| compound | space group | system | theory | remark | cell length c [Å] |
|---|---|---|---|---|---|
| tetragonal intermetallic Ni2Ga | I4/mcm, #140 | under 8 GPa | r2SCAN meta-GGA | doubtful | 4.855 |